Calculations on LaOsPO [P4/nmm] with PET-MAD yield a rise of pressure for each kelvin at fixed volume and 300 K by a learned potential of 2.27 MPa/K. Calculations on Y3Tc5NiSi6 [F222] with PET-OMAD yield a rise of pressure for each kelvin at fixed volume and 300 K by a learned potential of 3.52 MPa/K. Calculations on tetragonal N$_{2}$SrTi [P4/nmm, tetragonal] with PET-OMAD yield a rise of pressure for each kelvin at fixed volume and 300 K by a learned potential of 2.39 MPa/K. With PET-OMAD, we obtain for Zr2PN [P6_3/mmc] a rise of pressure for each kelvin at fixed volume and 300 K by a learned potential of 4.28 MPa/K. Calculations on monoclinic Ag$_{2}$Ca$_{2}$NiZn$_{4}$ [Cm, monoclinic] with PET-OMat yield a rise of pressure for each kelvin at fixed volume and 300 K by a learned potential of 4.07 MPa/K. With PET-OMAD, we obtain for cubic IrNbPb [F$\bar{4}$3m, cubic] a rise of pressure for each kelvin at fixed volume and 300 K by a learned potential of 3.64 MPa/K. Calculations on triclinic Ni$_{11}$P$_{5}$ [P1, triclinic] with PET-OMAD yield a rise of pressure for each kelvin at fixed volume and 300 K by a learned potential of 5.30 MPa/K. Calculations on Ho3MgC [Pm-3m] with PET-OMat yield a rise of pressure for each kelvin at fixed volume and 300 K by a learned potential of 1.69 MPa/K. Calculations on rhombohedral AgCu$_{3}$NiSc [R3m, rhombohedral] with PET-OMat yield a rise of pressure for each kelvin at fixed volume and 300 K by a learned potential of 5.48 MPa/K. With PET-OMAD, we obtain for YTcGeSi [Cmcm] a rise of pressure for each kelvin at fixed volume and 300 K by a learned potential of 3.17 MPa/K. With PET-OMAD, we obtain for K2HgSnTe4 [I-42m] a rise of pressure for each kelvin at fixed volume and 300 K by a learned potential of 1.84 MPa/K. With PET-MAD, we obtain for LaTcPO [P4/nmm] a rise of pressure for each kelvin at fixed volume and 300 K by a learned potential of 1.64 MPa/K. With PET-OMAD, we obtain for lithium nitrate [R-3c] a rise of pressure for each kelvin at fixed volume and 300 K by a learned potential of 4.38 MPa/K.